1. tetragonal In$_2$CO (space group P-4m2, no. 115): DFT-r2SCAN unit cell volume (Z = 1) 65.21 Å³
2. cubic GaPbBi$_2$ (space group Fm-3m, no. 225): DFT-PBEsol cell volume V 441.8 Å³, number of formula units Z 4
3. tetragonal InPS$_4$ (space group I-4, no. 82): DFT-r2SCAN volume of the conventional unit cell (12 atoms) 299.6 Å³
4. monoclinic MgZrNb$_2$S$_6$ (space group Cm, no. 8): DFT-r2SCAN conventional cell volume (20 atoms) 391.4 Å³
5. hexagonal Y$_2$Co$_3$Ge (space group P6$_3$/mmc, no. 194): PET-OMat-S (machine-learned potential) unit cell volume 190.3 Å³, number of formula units Z 2
6. cubic ScZrIr$_2$ (space group Fm-3m, no. 225): AM05 volume of the conventional unit cell (16 atoms) 270.0 Å³, volume per atom 16.87 Å³
7. orthorhombic CdHgSeTe (space group Pmm2, no. 25): PBE+D3(BJ) unit cell volume (4 atoms) 129.1 Å³, volume per atom 32.27 Å³
8. tetragonal SnPb$_3$ (space group P-4m2, no. 115): DFT-r2SCAN cell volume (Z = 1) 161.2 Å³
9. AuS (space group F-43m): DFT-PBEsol volume of the unit cell 172.2 Å³, number of formula units Z 4
10. TaW2Mo (space group Cmm2): PET-OMAD-S (machine-learned potential) volume of the conventional unit cell (8 atoms) 128.3 Å³
11. NiAs-type PtSn (space group P6$_3$/mmc, no. 194): DFT-r2SCAN cell volume V 81.23 Å³, number of formula units Z 2
12. VWZn (space group P3m1): DFT-r2SCAN unit cell volume 43.13 Å³, number of atoms in the cell 3
13. monoclinic CuH$_4$BiO$_4$ (space group P2/m, no. 10): PBE+D3(BJ) unit cell volume (10 atoms) 100.8 Å³
14. monoclinic Li$_2$Ga$_2$Se$_3$S (space group P2$_1$, no. 4): DFT-PBE unit cell volume 370.7 Å³, number of formula units Z 2
15. Sc5GeO5 (space group C2/m): DFT-r2SCAN unit cell volume (22 atoms) 318.3 Å³
16. trigonal Sn$_4$C$_3$Ge (space group P3m1, no. 156): rev-vdW-DF2 cell volume 152.1 Å³, number of formula units Z 1
17. hexagonal RbSr$_2$AsI$_2$ (space group P-6m2, no. 187): DFT-PBEsol unit cell volume (6 atoms) 229.0 Å³, volume per atom 38.16 Å³
18. monoclinic Ca$_6$AgIn$_3$ (space group P2$_1$/m, no. 11): DFT-r2SCAN unit cell volume (20 atoms) 590.0 Å³
19. hexagonal YPd$_2$Be$_3$ (space group P6/mmm, no. 191): DFT-r2SCAN unit-cell volume (Z = 1) 85.44 Å³
20. rhombohedral SrZnSbI (space group R-3m, no. 166): r²SCAN+rVV10 volume of the conventional unit cell (hexagonal axes, 24 atoms) 795.6 Å³, volume per atom 33.15 Å³
21. hexagonal TiCo$_6$Ge$_6$ (space group P6/mmm, no. 191): DFT-r2SCAN cell volume V 163.8 Å³, number of atoms in the cell 13, volume per atom 12.60 Å³
22. monoclinic BeCdHgTe$_3$ (space group Cm, no. 8): PET-MAD-S 1.6 (machine-learned potential) unit cell volume 365.5 Å³, number of formula units Z 2, volume per atom 30.46 Å³
23. orthorhombic TaAl$_5$ (space group Amm2, no. 38): WC cell volume 194.0 Å³, number of formula units Z 2
24. cubic perovskite LiSrH$_3$: DFT-PBE cell volume V 55.00 Å³, number of formula units Z 1
25. tetragonal MgCuZnCdSe$_4$ (space group I-4, no. 82): DFT-PBEsol unit cell volume 383.0 Å³, number of formula units Z 2
26. triclinic Al$_2$PAs (space group P-1, no. 2): DFT-HSE06 unit cell volume 135.3 Å³, number of formula units Z 2
27. rhombohedral Cs$_3$Li$_3$Sb$_2$ (space group R-3m, no. 166): SCAN+rVV10 unit cell volume (hexagonal axes) 934.4 Å³, number of atoms in the cell 24
28. tetragonal LaMoNAs (space group P4/nmm, no. 129): DFT-r2SCAN cell volume V (8 atoms) 142.8 Å³, volume per atom 17.85 Å³
29. orthorhombic CsBeAuS$_2$ (space group Cmme, no. 67): HSEsol conventional cell volume 470.6 Å³, number of atoms in the cell 20
30. tetragonal Hg$_5$S$_4$Se (space group I4/mmm, no. 139): PET-OMAD-S (machine-learned potential) unit cell volume (20 atoms) 415.2 Å³
31. rhombohedral GdNiO$_3$ (space group R-3c, no. 167): DFT-r2SCAN unit-cell volume (hexagonal axes) 318.0 Å³, number of formula units Z 6
32. monoclinic Cd$_2$Pb$_2$BiAs$_3$ (space group C2, no. 5): DFT-r2SCAN volume of the conventional unit cell 513.6 Å³, number of formula units Z 2